GeIn4STe6 (P-3m1) by OFR2 (remark: doubtful: it includes the strain energy of another functional's geometry) => E_f -0.30 eV per atom
Ti2In5 (P4/mbm) by HSE06 => mean density of states in a window of roughly ±0.4 eV centred on EF 0.492 states/eV per atom
NaK3TiS4 (P-43m) by LAK => electron band mass 1.32 m₀
molybdenum iron boride (P4/mbm) by r²SCAN with spin-orbit coupling, self-consistent => self-consistent r2SCAN magnetocrystalline anisotropy constant K 0.50 MJ/m³, MCA energy per magnetic atom calculated self-consistently with r²SCAN 0.165 meV
Cs2K2ZnP2 (R-3m) by SevenNet-0 (machine-learned potential) => C44 4.96 GPa, VRH Poisson's ratio 0.326, polycrystalline longitudinal sound velocity 2.675 km s⁻¹, transverse acoustic velocity vT in polycrystalline form 1.361 km s⁻¹, Debye temperature (elastic) 131.1 K
MgGa2GeN4 (I-42m), Al_Ge center by r²SCAN with HSE06 band edges (remark: further charges may be stable) => full width at half maximum of the emission band at 300 K for electron capture at charge 0 0.49 eV
double perovskite La2ZnPtO6, O_i center by HSE06 (remark: further charges may be stable) => trap level Et − Ev (0/−2) 2.33 eV, trap depth Ec − Et (0/−2) 1.01 eV
Ag2TiSiO5 (P4/nmm) by r2SCAN => rate of change of the band gap with pressure 16.5 meV/GPa, computed derivative of the band gap with respect to ln V -2.05 eV, computed direct band gap deformation potential ∂Eg,dir/∂ln V -2.05 eV, bulk modulus (K) 124 GPa
ZnBe3Te4 (Pmn2_1) by HSE06+D3 => volume 22.7 Å^3/atom
BaCaGeS4 (P2_1/m), CB electrons by r²SCAN+SOC => highest power factor normalised by the relaxation time at 300 K 9.6 ×10¹⁰ W/(m K² s), highest power factor normalised by the relaxation time at 600 K 24 ×10¹⁰ W/(m K² s), highest power factor normalised by the relaxation time at 900 K 33 ×10¹⁰ W/(m K² s)
Mo2SbSe2 (P2_1/m), 121Sb Mössbauer resonance by r2SCAN => Sb isomer shift δ (vs. InSb) 0.08 mm/s, Sb quadrupole coupling constant -13.51 mm/s, electric field gradient Vzz at Sb 30.8 ×10²¹ V/m², antimony electric field gradient (EFG) asymmetry parameter 0.36
Zr3Nb2N5 (C2/m), (100) surface, 13.8 Å film by r²SCAN+D3(BJ)-ATM+SOC => vacuum work function 4.54 eV